| Formula | Symmetry | Theory | Result |
|---|---|---|---|
| 2H-SSeW | - | DFT (LDA) | unit-cell volume (6 atoms) 109.5 Å³ |
| FeTi2Te4 | C2/m | HSEsol+SOC | unit-cell volume 296.8 Å³; number of formula units Z 2 |
| Ga2MgTe4 | I-42m | r2SCAN+rVV10 | unit-cell volume 443.1 Å³; number of formula units Z 2 |
| CaIn5Pt2 | Immm | DFT-r2SCAN | unit-cell volume (16 atoms) 366.4 Å³; volume per atom 22.90 Å³ |
| Ca4In2N | I41/amd | DFT-r2SCAN | unit-cell volume (28 atoms) 695.8 Å³ |
| CdK2Te4Th | P2/m | DFT-r2SCAN | unit-cell volume 292.9 Å³; number of formula units Z 1 |
| C8H7BrClNO | P21/c | r2SCAN+rVV10 | unit-cell volume 855.0 Å³; number of atoms in the cell 76; volume per atom 11.25 Å³ |
| AgInZr | P63/mmc | DFT (LDA) | unit-cell volume (Z = 2) 115.3 Å³ |
| Bi2InS3Sc6 | C2/m | DFT-r2SCAN | unit-cell volume 515.7 Å³; number of formula units Z 2 |
| alpha-B2Mo | - | DFT-PBE | unit-cell volume 26.45 Å³; number of formula units Z 1 |
| NbN | Fm-3m | PET-MAD-S 1.6 (machine-learned potential) | unit-cell volume 86.33 Å³; number of formula units Z 4 |
| CoMoRh2 | Amm2 | DFT-PBEsol | unit-cell volume 208.3 Å³; number of atoms in the cell 16 |
| Al2Ni | Fm-3m | PET-OMat-S (machine-learned potential) | unit-cell volume (12 atoms) 182.9 Å³; volume per atom 15.24 Å³ |
| TlCu3S3 | Pm-3n | DFT-r2SCAN | unit-cell volume (14 atoms) 267.3 Å³; volume per atom 19.09 Å³ |
| AlW2 | I4/mcm | MS-PBEl | unit-cell volume (12 atoms) 182.6 Å³; volume per atom 15.22 Å³ |
| HgSe5Sn4 | R-3m | DFT-r2SCAN | unit-cell volume (hexagonal axes) 795.3 Å³; number of atoms in the cell 30 |